[r²SCAN] PtNbTiHf (P4mm): K_0 = 166 GPa
[r²SCAN] InZnPdIr (F-43m): mean atomic volume = 15.5 Å^3/atom
[HSE] SrTiO3 glass, europium-for-strontium substitution (Eu_Sr), mean value for the sites sampled (remark: this method failed its lab check; a learned potential made the glass): (0/1+) donor level above the valence band = 2.80 eV, (0/1+) donor level below the conduction band = 2.00 eV
[r2SCAN+U and PBEsol+U] NiSrLiF6 (P-31c): strongest IR peak position = 388 cm-1, maximum IR mode intensity = 646 km/mol, total infrared intensity = 2435 km/mol, frequency of the highest polar LO mode = 576 cm-1
[r²SCAN] Ir2HfSi2 (I4/mmm): real dielectric function ε_1(633 nm) = -0.58, Im(ε) at 633 nm = 16
[r2SCAN+U] MnRb2P4O12 (P2_1/c): formation energy per atom = -2.50 eV/atom
[r2SCAN+U] FeMnF5 (C2/c), (1 1 -2)-oriented surface, outermost layer 2 F, subsurface F, from the bulk band edges: surface electron affinity χ = 5.34 eV
[r2SCAN+U] NiPd(BO3)2 (R-3): number of 3d electrons per nickel atom in filled states = 8.2, centre of gravity of the occupied Ni 3d states with respect to the top of the valence band = -2.49 eV, number of 4d electrons per palladium atom in filled states = 7.9, centre of gravity of the occupied Pd 4d states with respect to the top of the valence band = -3.62 eV, number of 2p electrons per boron atom in filled states = 1.0, centre of gravity of the occupied B 2p states with respect to the top of the valence band = -5.09 eV
[r²SCAN] RuAl/GaAs (110): γ_int = 1.26 J m⁻²
[HSE06+BSE] Na5H3F2 (C2/m): E_b (lowest direct exciton) = 1.285 eV, lowest bright exciton energy = 4.715 eV, refractive index n at 589 nm with electron-hole interaction = 1.780
[r²SCAN] Sn3Pd4RhSr2 (P-4m2): avg. Bader charge (Sr) = 1.41 e, avg. Bader charge (Rh) = -0.46 e, avg. Bader charge (Pd) = -0.75 e, avg. Bader charge (Sn) = 0.22 e
[r2SCAN+U+rVV10] Mn2ZrF8·6H2O (C2/c): formation energy per atom = -2.00 eV/atom